In2 S3 Se3 Zr2 in Pm, +3% biaxial strain in the (001) plane, other dimensions held by DFT-LDA → density of states within about 0.2 eV of the Fermi energy 0.657 states/eV per atom
intermetallic Au$_{5}$In$_{4}$ in C2/m by r2SCAN meta-GGA → reflectivity (450 nm) 70 %, reflectivity (550 nm) 74 %, reflectivity (633 nm) 76 %, reflectivity (650 nm) 76 %
strontium magnesium tungsten nitride SrMg$_{2}$WN$_{4}$ in Pmn2$_{1}$ by r2SCAN meta-GGA → W 5d PDOS per atom integrated over occupied states 3.5, mean energy of the filled tungsten 5d states measured from the valence band edge -3.30 eV, N 2p PDOS per atom integrated over occupied states 4.5, mean energy of the filled nitrogen 2p states measured from the valence band edge -1.89 eV
PbFCl-type CaHCl in P4/nmm by HSE06 hybrid DFT → computed minimum direct band gap 4.97 eV, computed SOC-corrected band gap 4.97 eV
Sc3CoAl3Ga2 in P-62m by DFT (PBEsol) (remark: without LO-TO splitting) → top zone-centre optical mode 380 1/cm
intermetallic Ba$_{8}$MgAu$_{2}$ in C2/m by r2SCAN meta-GGA → mean atoms-in-molecules (AIM) basin volume for Ba 42.7 Å^3, mean atoms-in-molecules (AIM) basin volume for Mg 71.1 Å^3, mean atoms-in-molecules (AIM) basin volume for Au 51.6 Å^3
CdAlSbSe in R3m by PET-OMAD-S (machine-learned potential) → minimum optical phonon frequency ω$_{min}$ at the Γ point (imaginary modes negative) 40.40 1/cm
intermetallic LaIn$_{4}$ in Imma by r2SCAN meta-GGA → La 5d PDOS at E$_{F}$ (states/eV/La atom) 0.47, La 4f PDOS at E$_{F}$ (states/eV/La atom) 0.17, In 5s PDOS at E$_{F}$ (states/eV/In atom) 0.098, In 5p PDOS at E$_{F}$ (states/eV/In atom) 0.27